{"formula": "InB4O7", "sg": "Pmn21, #31", "xc": "r²SCAN", "2p orbital population per O atom (occupied states)": 4.9, "centre of gravity of the occupied O 2p states with respect to the top of the valence band [eV]": -5.74}
{"formula": "GaCu2CaF8", "sg": "C2/m, #12", "xc": "r²SCAN+U", "3d orbital population per Cu atom (occupied states)": 9.5, "occupied Cu 3d band center relative to the Fermi level [eV]": -2.98, "4s orbital population per Ga atom (occupied states)": 0.4, "occupied Ga 4s band center relative to the Fermi level [eV]": -9.41, "4p orbital population per Ga atom (occupied states)": 0.5, "occupied Ga 4p band center relative to the Fermi level [eV]": -7.41}
{"formula": "K3BiTa2O9", "sg": "P-3m1", "xc": "r²SCAN", "5d orbital population per Ta atom (occupied states)": 2.4, "centre of gravity of the occupied Ta 5d states with respect to the top of the valence band [eV]": -3.55, "2p orbital population per O atom (occupied states)": 5.0, "centre of gravity of the occupied O 2p states with respect to the top of the valence band [eV]": -2.11}
{"formula": "Sn2Ni5Ba", "sg": "Immm, #71", "xc": "r²SCAN", "5p orbital population per Sn atom (occupied states)": 3.1, "occupied Sn 5p band center relative to the Fermi level [eV]": -3.09}
{"formula": "Mg3Ra2H10", "sg": "C2/m, #12", "xc": "r²SCAN", "1s orbital population per H atom (occupied states)": 1.7, "centre of gravity of the occupied H 1s states with respect to the top of the valence band [eV]": -1.72}
{"formula": "MgFrSbTe3", "sg": "P21/m, #11", "xc": "r²SCAN+rVV10", "5s orbital population per Sb atom (occupied states)": 1.9, "centre of gravity of the occupied Sb 5s states with respect to the top of the valence band [eV]": -8.29, "5p orbital population per Sb atom (occupied states)": 2.7, "5s orbital population per Te atom (occupied states)": 1.9, "centre of gravity of the occupied Te 5s states with respect to the top of the valence band [eV]": -10.43, "5p orbital population per Te atom (occupied states)": 4.8}
{"formula": "Cd2LiRb3H8", "sg": "P-3m1, #164", "xc": "r²SCAN", "4p orbital population per Rb atom (occupied states)": 6.0, "centre of gravity of the occupied Rb 4p states with respect to the top of the valence band [eV]": -9.96, "4d orbital population per Cd atom (occupied states)": 10, "centre of gravity of the occupied Cd 4d states with respect to the top of the valence band [eV]": -6.86, "1s orbital population per H atom (occupied states)": 1.6, "centre of gravity of the occupied H 1s states with respect to the top of the valence band [eV]": -1.23}
{"formula": "PbCuVO4(OH)", "sg": "Pnma", "xc": "r²SCAN+U", "6s orbital population per Pb atom (occupied states)": 1.9, "centre of gravity of the occupied Pb 6s states with respect to the top of the valence band [eV]": -5.16, "6p orbital population per Pb atom (occupied states)": 0.8, "centre of gravity of the occupied Pb 6p states with respect to the top of the valence band [eV]": -3.28, "3d orbital population per Cu atom (occupied states)": 9.2, "centre of gravity of the occupied Cu 3d states with respect to the top of the valence band [eV]": -3.28}
{"formula": "PtIr2Te6", "sg": "C2/m", "xc": "r²SCAN+rVV10", "5d orbital population per Pt atom (occupied states)": 8.8, "occupied Pt 5d band center relative to the Fermi level [eV]": -4.39, "5d orbital population per Ir atom (occupied states)": 8.0, "occupied Ir 5d band center relative to the Fermi level [eV]": -3.29, "5s orbital population per Te atom (occupied states)": 1.9, "occupied Te 5s band center relative to the Fermi level [eV]": -12.21}
{"formula": "Cs2CeCl6", "sg": "P-3m1", "xc": "r²SCAN+rVV10", "5p orbital population per Cs atom (occupied states)": 6.0, "centre of gravity of the occupied Cs 5p states with respect to the top of the valence band [eV]": -5.70, "5d orbital population per Ce atom (occupied states)": 2.0, "4f orbital population per Ce atom (occupied states)": 1.0, "centre of gravity of the occupied Ce 4f states with respect to the top of the valence band [eV]": -0.65, "3p orbital population per Cl atom (occupied states)": 5.5}
{"formula": "Bi2SnS4", "sg": "Pnma", "xc": "r²SCAN+rVV10", "3p orbital population per S atom (occupied states)": 4.7, "centre of gravity of the occupied S 3p states with respect to the top of the valence band [eV]": -2.72}
{"formula": "MgKP", "sg": "P4/nmm, #129", "xc": "r²SCAN", "3p orbital population per K atom (occupied states)": 6.0, "centre of gravity of the occupied K 3p states with respect to the top of the valence band [eV]": -14.35, "3p orbital population per P atom (occupied states)": 5.0, "centre of gravity of the occupied P 3p states with respect to the top of the valence band [eV]": -1.32}
{"formula": "Sn2NdBaS6", "sg": "Pmc21, #26", "xc": "r²SCAN", "3p orbital population per S atom (occupied states)": 4.8, "centre of gravity of the occupied S 3p states with respect to the top of the valence band [eV]": -2.40}
{"formula": "Rh7La3Sb4", "sg": "C2/m, #12", "xc": "r²SCAN", "5s orbital population per Sb atom (occupied states)": 1.5, "occupied Sb 5s band center relative to the Fermi level [eV]": -10.27, "5p orbital population per Sb atom (occupied states)": 3.3, "occupied Sb 5p band center relative to the Fermi level [eV]": -3.89}
{"formula": "GaCs6Sb3", "sg": "P21/m, #11", "xc": "r²SCAN+rVV10", "5p orbital population per Cs atom (occupied states)": 6.0, "centre of gravity of the occupied Cs 5p states with respect to the top of the valence band [eV]": -9.91, "4s orbital population per Ga atom (occupied states)": 1.2, "centre of gravity of the occupied Ga 4s states with respect to the top of the valence band [eV]": -6.17, "4p orbital population per Ga atom (occupied states)": 2.1, "5s orbital population per Sb atom (occupied states)": 1.7}
{"formula": "BiAuOSe", "sg": "P21", "xc": "r²SCAN", "6s orbital population per Bi atom (occupied states)": 1.8, "centre of gravity of the occupied Bi 6s states with respect to the top of the valence band [eV]": -9.71, "6p orbital population per Bi atom (occupied states)": 1.6, "centre of gravity of the occupied Bi 6p states with respect to the top of the valence band [eV]": -4.28, "5d orbital population per Au atom (occupied states)": 9.6, "centre of gravity of the occupied Au 5d states with respect to the top of the valence band [eV]": -3.23}
{"formula": "RuSr2TlO6", "sg": "C2/m, #12", "xc": "r²SCAN", "2p orbital population per O atom (occupied states)": 5.0, "centre of gravity of the occupied O 2p states with respect to the top of the valence band [eV]": -2.52}
{"formula": "GaRuTa", "sg": "P-62m, #189", "xc": "r²SCAN", "5d orbital population per Ta atom (occupied states)": 3.8, "occupied Ta 5d band center relative to the Fermi level [eV]": -2.76, "4d orbital population per Ru atom (occupied states)": 7.3, "occupied Ru 4d band center relative to the Fermi level [eV]": -2.77, "4s orbital population per Ga atom (occupied states)": 1.1, "occupied Ga 4s band center relative to the Fermi level [eV]": -7.40}
{"formula": "Sn2GaMg2", "sg": "Cmc21, #36", "xc": "r²SCAN", "4s orbital population per Ga atom (occupied states)": 1.6, "occupied Ga 4s band center relative to the Fermi level [eV]": -5.25, "4p orbital population per Ga atom (occupied states)": 2.2, "occupied Ga 4p band center relative to the Fermi level [eV]": -3.49, "5s orbital population per Sn atom (occupied states)": 1.6, "occupied Sn 5s band center relative to the Fermi level [eV]": -7.02}
{"formula": "NiMgRbCl6", "sg": "C2, #5", "xc": "r²SCAN+U+rVV10", "4p orbital population per Rb atom (occupied states)": 6.0, "centre of gravity of the occupied Rb 4p states with respect to the top of the valence band [eV]": -8.66, "3d orbital population per Ni atom (occupied states)": 8.2, "centre of gravity of the occupied Ni 3d states with respect to the top of the valence band [eV]": -3.27, "3p orbital population per Cl atom (occupied states)": 5.6, "centre of gravity of the occupied Cl 3p states with respect to the top of the valence band [eV]": -1.60}
{"formula": "PuCeI4", "sg": "Imma, #74", "xc": "r²SCAN+U", "5d orbital population per Ce atom (occupied states)": 1.8, "4f orbital population per Ce atom (occupied states)": 1.3, "occupied Ce 4f band center relative to the Fermi level [eV]": -1.23, "6d orbital population per Pu atom (occupied states)": 1.6, "5f orbital population per Pu atom (occupied states)": 5.9, "occupied Pu 5f band center relative to the Fermi level [eV]": -0.98}
{"formula": "SnPd4Ca2Sb3", "sg": "P-4m2, #115", "xc": "r²SCAN", "5s orbital population per Sb atom (occupied states)": 1.6, "occupied Sb 5s band center relative to the Fermi level [eV]": -9.85, "5p orbital population per Sb atom (occupied states)": 3.7, "occupied Sb 5p band center relative to the Fermi level [eV]": -3.40}
{"formula": "C7H6INO4S", "sg": "P21/c", "xc": "r²SCAN+rVV10", "2p orbital population per C atom (occupied states)": 2.7, "centre of gravity of the occupied C 2p states with respect to the top of the valence band [eV]": -4.66, "1s orbital population per H atom (occupied states)": 0.6, "centre of gravity of the occupied H 1s states with respect to the top of the valence band [eV]": -5.98, "2p orbital population per O atom (occupied states)": 4.8, "centre of gravity of the occupied O 2p states with respect to the top of the valence band [eV]": -3.86}
{"formula": "Au3Zn8", "sg": "C2/m", "xc": "r²SCAN", "5d orbital population per Au atom (occupied states)": 9.7, "occupied Au 5d band center relative to the Fermi level [eV]": -5.65, "3d orbital population per Zn atom (occupied states)": 10, "occupied Zn 3d band center relative to the Fermi level [eV]": -8.12}
{"formula": "Nb2Pt9Ag", "sg": "P4/mmm", "xc": "r²SCAN", "4d orbital population per Nb atom (occupied states)": 4.0, "occupied Nb 4d band center relative to the Fermi level [eV]": -4.00, "5d orbital population per Pt atom (occupied states)": 8.9, "occupied Pt 5d band center relative to the Fermi level [eV]": -3.70, "4d orbital population per Ag atom (occupied states)": 9.8, "occupied Ag 4d band center relative to the Fermi level [eV]": -4.26}
{"formula": "V2NbRbO8", "sg": "Pnma, #62", "xc": "r²SCAN", "2p orbital population per O atom (occupied states)": 4.8, "centre of gravity of the occupied O 2p states with respect to the top of the valence band [eV]": -1.92}
{"formula": "Li5SbS4Cl2", "sg": "Amm2, #38", "xc": "r²SCAN", "5s orbital population per Sb atom (occupied states)": 1.3, "centre of gravity of the occupied Sb 5s states with respect to the top of the valence band [eV]": -10.17, "5p orbital population per Sb atom (occupied states)": 2.5, "3p orbital population per S atom (occupied states)": 4.9, "centre of gravity of the occupied S 3p states with respect to the top of the valence band [eV]": -1.54, "3p orbital population per Cl atom (occupied states)": 5.8}
{"formula": "SnGeF6", "sg": "C2/m, #12", "xc": "r²SCAN", "4p orbital population per Ge atom (occupied states)": 0.7, "centre of gravity of the occupied Ge 4p states with respect to the top of the valence band [eV]": -5.34, "2p orbital population per F atom (occupied states)": 5.6, "centre of gravity of the occupied F 2p states with respect to the top of the valence band [eV]": -3.34}
{"formula": "PaIn2TlSe4", "sg": "P2/m, #10", "xc": "r²SCAN+rVV10", "6s orbital population per Tl atom (occupied states)": 1.9, "occupied Tl 6s band center relative to the Fermi level [eV]": -5.22, "6p orbital population per Tl atom (occupied states)": 1.0, "5s orbital population per In atom (occupied states)": 1.7, "occupied In 5s band center relative to the Fermi level [eV]": -4.08, "5p orbital population per In atom (occupied states)": 1.1}
{"formula": "C15H13Cl2N3O5Pt", "sg": "P-1, #2", "xc": "r²SCAN+rVV10", "2p orbital population per C atom (occupied states)": 2.6, "centre of gravity of the occupied C 2p states with respect to the top of the valence band [eV]": -5.95, "2p orbital population per O atom (occupied states)": 4.7, "centre of gravity of the occupied O 2p states with respect to the top of the valence band [eV]": -4.48, "3p orbital population per Cl atom (occupied states)": 3.5, "centre of gravity of the occupied Cl 3p states with respect to the top of the valence band [eV]": -3.78}
{"formula": "Ga2Ba6I3Br", "sg": "C2/m, #12", "xc": "r²SCAN+rVV10", "5p orbital population per I atom (occupied states)": 5.7, "occupied I 5p band center relative to the Fermi level [eV]": -5.04, "4p orbital population per Br atom (occupied states)": 5.8, "occupied Br 4p band center relative to the Fermi level [eV]": -5.76}
{"formula": "Y2TiMoO8", "sg": "I-4", "xc": "r²SCAN", "2p orbital population per O atom (occupied states)": 4.8, "centre of gravity of the occupied O 2p states with respect to the top of the valence band [eV]": -2.31}